Q: What does r²SCAN give for monoclinic Mo₃CuBiO₁₂ in P2₁/c?
A: The shear modulus is 13 GPa and the Young's modulus is 29 GPa.

Task: estimate the r²SCAN result for monoclinic gadolinium orthoborate in C2/c.
Answer: shear modulus 95 GPa and Young's modulus 241 GPa

Q: What does r²SCAN give for orthorhombic Zn₃Rh₂Ba in Cmcm?
A: The shear modulus is 24.4 GPa, the Young's modulus is 66.9 GPa, the Poisson ratio is 0.37, the density is 7.71 g/cm³, the hydrostatic bulk modulus is 82.9 GPa and the universal anisotropy index is 1.1.

Q: What does r²SCAN give for cubic cadmium pyrotantalate in Fd3̄m?
A: The shear modulus is 93.9 GPa, the Young's modulus is 239 GPa, the Poisson ratio is 0.27, the density is 8.27 g/cm³, the hydrostatic bulk modulus is 174 GPa and the universal anisotropy index is 0.02.

Q: What does r²SCAN give for tetragonal Zn₂Sc₅Sb in I4/mcm?
A: The shear modulus is 47 GPa and the Young's modulus is 117 GPa.

Task: estimate the r²SCAN result for rhombohedral Au₂Ti₄SiC₂ in R3m.
Answer: shear modulus 84 GPa and Young's modulus 214 GPa

Q: What does r²SCAN give for monoclinic V₅O₉ in C2/m?
A: The shear modulus is 61 GPa and the Young's modulus is 159 GPa.

Q: What does r2SCAN+U give for rhombohedral Mn₂La₃Sb₃O₁₄ in R3̄m?
A: The shear modulus is 82.4 GPa, the Young's modulus is 212 GPa, the Poisson ratio is 0.28, the density is 6.29 g/cm³, the hydrostatic bulk modulus is 163 GPa and the universal anisotropy index is 0.04.

Task: estimate the r²SCAN result for orthorhombic CuNi₃La₄ in Pmm2.
Answer: shear modulus 10.5 GPa, Young's modulus 29.5 GPa, Poisson ratio 0.41, density 7.08 g/cm³, hydrostatic bulk modulus 51.8 GPa and universal anisotropy index 2.0

Q: What does r²SCAN give for hexagonal Mn₆GdGe₆ in P6/mmm?
A: The shear modulus is 95 GPa and the Young's modulus is 232 GPa.

Task: estimate the r²SCAN result for hexagonal SnRhPr in P6̄2m.
Answer: shear modulus 34.4 GPa, Young's modulus 93.1 GPa, Poisson ratio 0.35, density 8.89 g/cm³, hydrostatic bulk modulus 105 GPa and universal anisotropy index 0.47

Q: What does r²SCAN give for orthorhombic ScAgTe₂O₈ in Cmmm?
A: The shear modulus is 54.4 GPa, the Young's modulus is 145 GPa, the Poisson ratio is 0.34, the density is 5.89 g/cm³, the hydrostatic bulk modulus is 136 GPa and the universal anisotropy index is 4.5.

Q: What does r2SCAN+rVV10 give for orthorhombic Bi₄Pb₃Pd₃ in Fmmm?
A: The shear modulus is 15 GPa and the Young's modulus is 41 GPa.

Task: estimate the r2SCAN+U+rVV10 result for NH4V(NH3)O(PO4) in P21.
Answer: shear modulus 21.7 GPa, Young's modulus 56.2 GPa, Poisson ratio 0.30, density 2.40 g/cm³, hydrostatic bulk modulus 45.6 GPa and universal anisotropy index 0.97

Task: estimate the r²SCAN result for triclinic Mo₅W₂V₂ in P1̄.
Answer: shear modulus 118 GPa, Young's modulus 309 GPa, Poisson ratio 0.31, density 11.5 g/cm³, hydrostatic bulk modulus 267 GPa and universal anisotropy index 0.25

Task: estimate the r²SCAN result for trigonal PtPdSrO₆ in P312.
Answer: shear modulus 39.1 GPa, Young's modulus 104 GPa, Poisson ratio 0.33, density 6.39 g/cm³, hydrostatic bulk modulus 91.6 GPa and universal anisotropy index 0.80

Task: estimate the r2SCAN+rVV10 result for CaMnIn4Se8 in R3m.
Answer: shear modulus 10.9 GPa, Young's modulus 30.8 GPa, Poisson ratio 0.41, density 5.25 g/cm³, hydrostatic bulk modulus 56.9 GPa and universal anisotropy index 4.4

Q: What does r²SCAN give for Mg8IrPd2 in Immm?
A: The shear modulus is 32.0 GPa, the Young's modulus is 83.9 GPa, the Poisson ratio is 0.31, the density is 5.02 g/cm³, the hydrostatic bulk modulus is 73.7 GPa and the universal anisotropy index is 1.0.

Q: What does r²SCAN give for rhombohedral AuRhRu₂La₆ in R3?
A: The shear modulus is 14.1 GPa, the Young's modulus is 37.6 GPa, the Poisson ratio is 0.33, the density is 7.34 g/cm³ and the hydrostatic bulk modulus is 36.9 GPa.

Task: estimate the r²SCAN result for Ho7Au2Te2 in C2/m.
Answer: shear modulus 36.2 GPa, Young's modulus 91.7 GPa, Poisson ratio 0.27, density 10 g/cm³, hydrostatic bulk modulus 65.4 GPa and universal anisotropy index 0.10

Task: estimate the r2SCAN+rVV10 result for rhombohedral ScNb₃P₆O₂₄ in R3.
Answer: shear modulus 36 GPa and Young's modulus 90 GPa

Task: estimate the r²SCAN result for tetragonal CoMnZrP₂ in I4̄m2.
Answer: shear modulus 122 GPa, Young's modulus 307 GPa, Poisson ratio 0.26, density 6.94 g/cm³, hydrostatic bulk modulus 212 GPa and universal anisotropy index 0.08

Q: What does r²SCAN give for cubic Al₄Ni₃SmO₁₂ in Im3̄?
A: The shear modulus is 144 GPa and the Young's modulus is 359 GPa.

Q: What does r²SCAN give for Mn3WSe6 in R3?
A: The shear modulus is 26 GPa and the Young's modulus is 67 GPa.